DFT results

| Formula | Space group | Theory | Remark | Alloy formation enthalpy from the C2/m parent compounds Ba2Bi2O2S3 and Ba2Bi2O2Te3 [meV atom⁻¹] |
|---|---|---|---|---|
| Ba2Bi2O2TeS2 | No. 12 | SevenNet-0 (machine-learned potential) | doubtful: the cell and its end members may not have kept one structure | 35.25 |